DFT results

r²SCAN run on BeGaAlSe4 (space group I-4) finished: hull distance = 3 meV/atom, cohesive energy (E_coh) = 3.79 eV per atom, density ρ = 4.46 g/cc
r2SCAN+rVV10 run on C₁₉H₁₂F₄I₂O₂S (space group P1̄, No. 2) finished: hull distance = 326 meV/atom, cohesive energy (E_coh) = 4.96 eV per atom, density ρ = 2.18 g/cc, formation energy with SOC = -0.216 eV per atom
r²SCAN run on Be₄H₇F (space group Pmn2₁, No. 31) finished: hull distance = 62 meV/atom, cohesive energy (E_coh) = 3.16 eV per atom, density ρ = 0.97 g/cc
r²SCAN run on RhCoTa₂Ge₂ (space group Pm, No. 6) finished: hull distance = 19 meV/atom, cohesive energy (E_coh) = 6.17 eV per atom, density ρ = 11.36 g/cc, formation energy with SOC = -0.524 eV per atom
r²SCAN run on Y3BiO3 (space group C2/m) finished: hull distance = 36 meV/atom, cohesive energy (E_coh) = 6.36 eV per atom, density ρ = 6.59 g/cc, formation energy with SOC = -3.042 eV per atom
r2SCAN+rVV10 run on UTl₂KCl₈ (space group P2/m, No. 10) finished: hull distance = 65 meV/atom, cohesive energy (E_coh) = 3.60 eV per atom, density ρ = 4.11 g/cc, formation energy with SOC = -1.738 eV per atom
r2SCAN+rVV10 run on Cs2AgCdCl5 (space group Cmc21) finished: hull distance = 48 meV/atom, cohesive energy (E_coh) = 3.07 eV per atom, density ρ = 3.97 g/cc
r²SCAN run on FeMg₂CaH₈ (space group P3̄m1, No. 164) finished: hull distance = 6 meV/atom, cohesive energy (E_coh) = 2.82 eV per atom, density ρ = 2.42 g/cc
r²SCAN run on MoGaScO₆ (space group P4₂nm, No. 102) finished: hull distance = 87 meV/atom, cohesive energy (E_coh) = 5.81 eV per atom, density ρ = 5.14 g/cc
r²SCAN run on monazite SmPO₄ (remark: 4f levels left out) finished: hull distance = 0.0 meV/atom, density ρ = 5.72 g/cc
r2SCAN+rVV10 run on LiNa₂IBr₆ (space group P1, No. 1) finished: hull distance = 80 meV/atom, cohesive energy (E_coh) = 2.43 eV per atom, density ρ = 3.52 g/cc, formation energy with SOC = -1.004 eV per atom
r2SCAN+rVV10 run on ordered PbSe₀.₂₅S₀.₇₅ (space group R3̄m, No. 166) finished: hull distance = 4 meV/atom, cohesive energy (E_coh) = 3.71 eV per atom, density ρ = 7.75 g/cc, formation energy with SOC = -0.551 eV per atom
r2SCAN+U run on Al₄Co₂Zn₃O₁₂ (space group C2/m, No. 12) finished: hull distance = 0.0 meV/atom, density ρ = 5.16 g/cc
r2SCAN+rVV10 run on C₁₂H₉BrN₂ (space group P1̄, No. 2) finished: hull distance = 202 meV/atom, cohesive energy (E_coh) = 5.23 eV per atom, density ρ = 1.72 g/cc
r2SCAN+rVV10 run on Cs4AgI2Cl (space group P2/m) finished: hull distance = 104 meV/atom, cohesive energy (E_coh) = 2.70 eV per atom, density ρ = 3.77 g/cc, formation energy with SOC = -1.375 eV per atom
r2SCAN+rVV10 run on TlZn₂KSb₂ (space group P3̄m1, No. 164) finished: hull distance = 17 meV/atom, cohesive energy (E_coh) = 2.30 eV per atom, density ρ = 5.77 g/cc, formation energy with SOC = -0.248 eV per atom
r2SCAN+rVV10 run on ScPaSr₂Sb₄ (space group P2/m, No. 10) finished: hull distance = 21 meV/atom, cohesive energy (E_coh) = 4.33 eV per atom, density ρ = 6.09 g/cc, formation energy with SOC = -1.076 eV per atom
r²SCAN run on Cr₄AlAuS₈ (space group F4̄3m, No. 216) finished: hull distance = 12 meV/atom, cohesive energy (E_coh) = 4.18 eV per atom, density ρ = 4.49 g/cc, formation energy with SOC = -0.994 eV per atom
r²SCAN run on Zn₃TeO₆ (space group R3, No. 146) finished: hull distance = 30 meV/atom, cohesive energy (E_coh) = 3.82 eV per atom, density ρ = 6.50 g/cc, formation energy with SOC = -1.435 eV per atom
r²SCAN run on AcK₂IO₆ (space group Fm3̄m, No. 225) finished: hull distance = 0.0 meV/atom, cohesive energy (E_coh) = 4.19 eV per atom, density ρ = 5.44 g/cc, formation energy with SOC = -1.828 eV per atom
r2SCAN+rVV10 run on UHgI₄ (space group C2/c, No. 15) finished: hull distance = 117 meV/atom, cohesive energy (E_coh) = 2.91 eV per atom, density ρ = 6.22 g/cc, formation energy with SOC = -0.796 eV per atom
r²SCAN run on Ta₃NpTl₂O₁₂ (space group R3̄m, No. 166) finished: hull distance = 70 meV/atom, cohesive energy (E_coh) = 6.30 eV per atom, density ρ = 7.76 g/cc, formation energy with SOC = -2.607 eV per atom
r2SCAN+rVV10 run on Cs₄GeTe₆ (space group P2₁/c, No. 14) finished: hull distance = 0.0 meV/atom, cohesive energy (E_coh) = 2.89 eV per atom, density ρ = 4.77 g/cc, formation energy with SOC = -0.874 eV per atom; vs experiment: Cs4GeTe6 (monoclinic): density 4.73 g/cm³ (X-ray density from lattice parameters)
r2SCAN+rVV10 run on BaH₄Se₃ (space group Pmc2₁, No. 26) finished: hull distance = 8 meV/atom, cohesive energy (E_coh) = 3.09 eV per atom, density ρ = 3.87 g/cc